Simulation summary

According to r²SCAN with HSE06 band edges, a magnesium vacancy in B9 Mg1 N1 (space group R-3m, no. 166) (remark: further charges may be stable) has a PL FWHM (300 K, electron capture, initial charge -1) of 0.32 eV.
At the r²SCAN with HSE06 band edges level, sodium substituting for magnesium in Br4 Li2 Mg1 (space group Cmmm, no. 65) (remark: further charges may be stable) shows a PL FWHM (300 K, electron capture, initial charge 0) of 0.66 eV.
At the r²SCAN with HSE06 band edges level, a fluorine vacancy in As2 Cd1 F13 H1 (space group P21/c, no. 14) (4e site (0.35, 0.72, 0.16)) (remark: From another starting structure this defect rearranged the whole cell, so a lower form exists, its energies are upper limits, and its levels may be wrong) shows an emission FWHM at 300 K for hole capture in charge state 0 of 0.99 eV.
According to r²SCAN+rVV10 with HSE06 band edges, interstitial Al in BaAl2Te4 (space group P4/nbm) (remark: further charges may be stable) has a PL FWHM (300 K, electron capture, initial charge +2) of 0.40 eV.
According to r²SCAN with HSE06 band edges, aluminum substituting for silicon in X1-YSO (remark: further charges may be stable) has a PL FWHM (300 K, electron capture, initial charge 0) of 0.72 eV.
According to r²SCAN with HSE06 band edges, boron substituting for carbon in 15R-silicon carbide (space group R3m, no. 160) (Wyck. 3a, frac. coords. 0 0 0.05) (remark: further charges may be stable) has a PL FWHM (300 K, electron capture, initial charge 0) of 0.37 eV.
At the r²SCAN with HSE06 band edges level, an oxygen vacancy in lanthanum selenite (La2(SeO3)3) (space group Pnma, no. 62) (Wyckoff 8d, x = 0.07, y = 0.04, z = 0.85) (remark: further charges may be stable) shows a PL FWHM (300 K, electron capture, initial charge +1) of 0.66 eV.
According to r²SCAN with HSE06 band edges, nitrogen substituting for oxygen in calcium magnesium pyrophosphate (CaMgP2O7) (space group P-1, no. 2) (on the 2i (0.22, 0.89, 0.02) site) has a PL FWHM (300 K, electron capture, initial charge 0) of 0.91 eV.